Simulation summary

| Formula | Space group | Functional | Result |
|---|---|---|---|
| Pb3SSe2 | C2/m | DFT (r2SCAN) | unit cell volume (12 atoms) 342.0 Å³ |
| thulium platinum oxide (Tm2Pt2O7) | Fd-3m | r2SCAN+rVV10 | conventional cell volume 1019 Å³; number of atoms in the cell 88 |
| Ta-Au-Ag compound TaAuAg | P4/nmm | DFT (PBEsol) | volume of the conventional unit cell (Z = 2) 101.9 Å³ |
| K3Cr(O2)4 | I-42m | r2SCAN+U | unit cell volume (Z = 2) 338.9 Å³ |
| Sr2SiO4 | I4/mmm | rigid-ion Morse (force field) | cell volume V 174.8 Å³; number of formula units Z 2; volume per atom 12.49 Å³ |
| Y-Ir-Cu-Au compound Y8Ir6CuAu | I4/mmm | DFT (PBEsol) | volume of the conventional unit cell 636.8 Å³; number of atoms in the cell 32; volume per atom 19.90 Å³ |
| scandium tin oxide (Sc2SnO5) | P-1 | r2SCAN+rVV10 | cell volume (Z = 4) 370.6 Å³ |
| Li4SO3H4 | Pm | DFT (r2SCAN) | unit cell volume (Z = 1) 113.4 Å³ |
| Ba4Si2Te7S | Pm | PET-OMat-S (machine-learned potential) | unit-cell volume 542.2 Å³; number of formula units Z 1 |
| MnFe2Pd4Ni5 | Pmmm | DFT (PBEsol) | conventional cell volume (Z = 1) 147.4 Å³ |
| Fe-Co-Ga compound FeCo2Ga3 | P4/mmm | DFT (PBEsol) | unit cell volume (6 atoms) 68.87 Å³ |
| Sc4CSeS2 | P-1 | DFT (PBEsol) | unit cell volume 264.8 Å³; number of formula units Z 2 |
| ordered Hf0.5Zr0.5O2 | P21 | DFT (PBEsol) | unit-cell volume 138.2 Å³; number of atoms in the cell 12 |
| tungsten germanide (WGe2) | I4/mmm | BEEF-vdW | unit cell volume (Z = 2) 92.88 Å³ |
| Ti-Mn-Fe-Al compound TiMnFeAl | F-43m | MACE-MPA-0 (machine-learned potential) | unit cell volume (16 atoms) 203.2 Å³ |
| AgZnH2 | P4/mmm | SCAN | conventional cell volume 45.31 Å³; number of atoms in the cell 4 |